r2SCAN with spin–orbit coupling gives WMoTe3Se in P3m1 a conduction spin splitting of 17 meV.